| Formula | Space group | Theory | Result |
|---|---|---|---|
| NaGaCl4 | P2_12_12_1 | r2SCAN+rVV10 | root-mean-square displacement of Na along one axis at 0 K 0.087 Å; root-mean-square displacement of Ga along one axis at 0 K 0.050 Å; root-mean-square displacement of Cl along one axis at 0 K 0.067 Å |
| KLiTe | P4/nmm | r2SCAN+rVV10 | root-mean-square displacement of K along one axis at 0 K 0.066 Å; root-mean-square displacement of Li along one axis at 0 K 0.096 Å; root-mean-square displacement of Te along one axis at 0 K 0.044 Å |
| Sr2MgOsO6 | I4/m | r2SCAN | root-mean-square displacement of Sr along one axis at 0 K 0.042 Å; root-mean-square displacement of Mg along one axis at 0 K 0.047 Å; root-mean-square displacement of Os along one axis at 0 K 0.026 Å; root-mean-square displacement of O along one axis at 0 K 0.060 Å |
| AlCrS3 | Cmc21 | r2SCAN+rVV10 | root-mean-square displacement of Al along one axis at 0 K 0.052 Å; root-mean-square displacement of Cr along one axis at 0 K 0.042 Å; root-mean-square displacement of S along one axis at 0 K 0.050 Å |
| CuCr(PO4)2 | P2_1/m | r2SCAN+U | root-mean-square displacement of Cu along one axis at 0 K 0.039 Å; root-mean-square displacement of Cr along one axis at 0 K 0.037 Å; root-mean-square displacement of P along one axis at 0 K 0.039 Å; root-mean-square displacement of O along one axis at 0 K 0.055 Å |
| Tl2Zr3OF12 | R-3m | r2SCAN | root-mean-square displacement of Tl along one axis at 0 K 0.046 Å; root-mean-square displacement of Zr along one axis at 0 K 0.033 Å; root-mean-square displacement of O along one axis at 0 K 0.053 Å; root-mean-square displacement of F along one axis at 0 K 0.063 Å |
| B1 AgCl | - | r2SCAN | root-mean-square displacement of Ag along one axis at 0 K 0.055 Å; root-mean-square displacement of Cl along one axis at 0 K 0.068 Å |
| Na2SrMgBi2 | Pmc2_1 | r2SCAN+rVV10 | root-mean-square displacement of Na along one axis at 0 K 0.080 Å; root-mean-square displacement of Sr along one axis at 0 K 0.046 Å; root-mean-square displacement of Mg along one axis at 0 K 0.064 Å; root-mean-square displacement of Bi along one axis at 0 K 0.038 Å |
| ZnCoPdO4 | Imma | r2SCAN+U | root-mean-square displacement of Zn along one axis at 0 K 0.041 Å; root-mean-square displacement of Co along one axis at 0 K 0.040 Å; root-mean-square displacement of Pd along one axis at 0 K 0.029 Å; root-mean-square displacement of O along one axis at 0 K 0.052 Å |
| Ge2ON2 | Imm2 | r2SCAN | root-mean-square displacement of Ge along one axis at 0 K 0.034 Å; root-mean-square displacement of O along one axis at 0 K 0.058 Å; root-mean-square displacement of N along one axis at 0 K 0.052 Å |
| zinc-blende BeS | - | r2SCAN | root-mean-square displacement of Be along one axis at 0 K 0.065 Å; root-mean-square displacement of S along one axis at 0 K 0.046 Å |
| Sr5As4 | Cmce | r2SCAN+rVV10 | root-mean-square displacement of Sr along one axis at 0 K 0.045 Å; root-mean-square displacement of As along one axis at 0 K 0.045 Å |
| Sr3AgPtO6 | R-3c | r2SCAN | root-mean-square displacement of Ag along one axis at 0 K 0.050 Å; root-mean-square displacement of Sr along one axis at 0 K 0.039 Å; root-mean-square displacement of Pt along one axis at 0 K 0.026 Å; root-mean-square displacement of O along one axis at 0 K 0.059 Å |
| NaCl-type CeN | - | r2SCAN | root-mean-square displacement of Ce along one axis at 0 K 0.031 Å; root-mean-square displacement of N along one axis at 0 K 0.066 Å |
| LaCu3Rh4O12 | Im-3 | r2SCAN | root-mean-square displacement of La along one axis at 0 K 0.032 Å; root-mean-square displacement of Cu along one axis at 0 K 0.036 Å; root-mean-square displacement of Rh along one axis at 0 K 0.029 Å; root-mean-square displacement of O along one axis at 0 K 0.056 Å |
| Ca2(O2)Br3 | C2/m | r2SCAN+rVV10 | root-mean-square displacement of Ca along one axis at 0 K 0.058 Å; root-mean-square displacement of O along one axis at 0 K 0.075 Å; root-mean-square displacement of Br along one axis at 0 K 0.051 Å |